DFT results

According to DFT (r2SCAN), the (10-14) surface plane of SrZn(CO3)2 (R-3) (O termination above O and C) has an occupied surface-state energy referenced to the valence band top of 0.21 eV and a tensile surface stress τ averaged over in-plane directions of 1.5 N/m.